r2SCAN run on beta-Li3O4Ta finished: unit-cell volume = 595.2 Å³, number of atoms in the cell = 64, volume per atom = 9.300 Å³
AM05 run on Cs2AgF4 in Cmce finished: unit cell volume (Z = 4) = 610.4 Å³, volume per atom = 21.80 Å³
PET-OMat-S (machine-learned potential) run on Cu5Mo in Cmmm finished: volume of the unit cell (12 atoms) = 151.5 Å³, volume per atom = 12.63 Å³
r2SCAN+rVV10, at 300 K with vibrations run on B1 BrRb finished: unit cell volume (8 atoms) = 330.3 Å³
vdW-DF3-opt1 run on TiTa5NiPt in Pmm2 finished: cell volume = 130.3 Å³, number of formula units Z = 1
r2SCAN+D3(BJ) run on CH3N3O2S in P-1 finished: cell volume V = 222.1 Å³, number of formula units Z = 2, volume per atom = 11.11 Å³
PBEsol run on MnGeN2 in P63/mmc finished: cell volume (Z = 2) = 83.18 Å³
r2SCAN+U run on Cl6PuU in R-3 finished: unit cell volume (hexagonal axes, Z = 3) = 753.1 Å³, volume per atom = 31.38 Å³
SevenNet-l3i5 (machine-learned potential) run on As5Ga3In2 in I-4m2 finished: conventional cell volume = 521.3 Å³, number of atoms in the cell = 20
r2SCAN+rVV10 run on Ge4SSeTe2 in R-3m finished: unit cell volume (hexagonal axes) = 559.5 Å³, number of formula units Z = 3
r2SCAN+rVV10 run on LiBaBiCl6 in P312 finished: unit cell volume = 264.5 Å³, number of atoms in the cell = 9, volume per atom = 29.39 Å³
LDA run on ScCo2Si2 in I4/mmm finished: cell volume = 128.7 Å³, number of formula units Z = 2